Simulation summary

r²SCAN run on GaIn2Ni3 (space group No. 187) finished: unit cell volume = 95.64 Å³, number of formula units Z = 1, volume per atom = 15.94 Å³
PBEsol run on BiAgLi2 (space group No. 216) finished: cell volume (Z = 4) = 303.9 Å³
PET-OMat-S (machine-learned potential) run on ZnSiCS (space group No. 160) finished: unit cell volume (hexagonal axes, Z = 3) = 170.8 Å³
LDA run on Zn2MgBeTe4 (space group No. 111) finished: unit cell volume = 215.3 Å³, number of atoms in the cell = 8
PBEsol run on IrAg2NiAl4 (space group Fmm2) finished: volume of the conventional unit cell (32 atoms) = 452.0 Å³
r²SCAN run on Nb3MgCa4N8 (space group No. 166) finished: unit-cell volume (hexagonal axes, Z = 3) = 583.2 Å³
PBEsol run on Cr2TiHf3Si4 (space group No. 38) finished: volume of the unit cell = 304.3 Å³, number of formula units Z = 2
PBEsol run on chalcopyrite SnZnSb2 finished: unit cell volume = 497.2 Å³, number of formula units Z = 4, volume per atom = 31.07 Å³
r²SCAN run on Nb3V4Fe2 (space group P-1) finished: unit cell volume = 260.5 Å³, number of atoms in the cell = 18
r2SCAN+rVV10 run on CrCaCl6 (space group No. 148) finished: cell volume (hexagonal axes, Z = 3) = 559.1 Å³, volume per atom = 23.30 Å³
r2SCAN+rVV10 run on WCu2Te4 (space group No. 111) finished: volume of the unit cell = 198.2 Å³, number of formula units Z = 1, volume per atom = 28.32 Å³
PBEsol run on Al3GaSb4 (space group No. 25) finished: cell volume = 232.2 Å³, number of formula units Z = 1, volume per atom = 29.02 Å³
r²SCAN run on GaYO3 (space group No. 167) finished: cell volume V (hexagonal axes) = 328.7 Å³, number of formula units Z = 6
PBEsol run on Ir2RbAs2 (space group No. 139) finished: cell volume V (Z = 2) = 221.0 Å³
SevenNet-0 (machine-learned potential) run on TaLaO4 (space group No. 36) finished: unit-cell volume (24 atoms) = 337.8 Å³
HSEsol run on GaAu2MgCa (space group No. 22) finished: volume of the conventional unit cell = 416.2 Å³, number of atoms in the cell = 20
PBEsol run on Pd3Pt3Lu2 (space group No. 47) finished: conventional cell volume (Z = 1) = 130.2 Å³
r²SCAN run on NiGe4 (space group No. 166) finished: cell volume (hexagonal axes) = 2252 Å³, number of formula units Z = 24
r2SCAN+rVV10 run on AlZnSbTe (space group No. 160) finished: conventional cell volume (hexagonal axes, 12 atoms) = 344.3 Å³
r²SCAN run on IrFeMnSi (space group No. 129) finished: unit cell volume = 97.36 Å³, number of formula units Z = 2
r2SCAN+rVV10 run on Zn2TlNaBr6 (space group No. 15) finished: volume of the conventional unit cell (Z = 4) = 1266 Å³
PBEsol run on rhombohedral KNbO3 (space group R3m) finished: conventional cell volume (hexagonal axes, 15 atoms) = 192.5 Å³
PBEsol run on Pd2Co2Sr3BaN2 (space group No. 69) finished: unit cell volume = 807.5 Å³, number of atoms in the cell = 40, volume per atom = 20.19 Å³
r2SCAN+rVV10 run on V2SnBr6 (space group No. 163) finished: volume of the conventional unit cell = 514.4 Å³, number of atoms in the cell = 18
PBEsol run on Cu3CoSc4 (space group No. 25) finished: unit-cell volume (8 atoms) = 133.3 Å³, volume per atom = 16.66 Å³
revTPSS run on TaZrC2 (space group No. 166) finished: unit cell volume (hexagonal axes) = 142.8 Å³, number of formula units Z = 3, volume per atom = 11.90 Å³
PET-OMat-S (machine-learned potential) run on ZnCdMg2O4 (space group No. 8) finished: unit cell volume (16 atoms) = 214.5 Å³
r2SCAN+rVV10 run on Be3P2 (space group No. 198) finished: volume of the conventional unit cell (Z = 4) = 266.2 Å³, volume per atom = 13.31 Å³
MACE-MPA-0 (machine-learned potential) run on SnSTe (space group No. 216) finished: unit cell volume = 1411 Å³, number of atoms in the cell = 48
r2SCAN+rVV10 run on Al2O2ClF (space group No. 59) finished: cell volume V (Z = 2) = 145.0 Å³
r²SCAN run on Cr2YO6 (space group No. 162) finished: cell volume (Z = 1) = 101.2 Å³
r2SCAN0 run on Bi2Sr5O2 (space group No. 123) finished: conventional cell volume (Z = 1) = 258.3 Å³, volume per atom = 28.70 Å³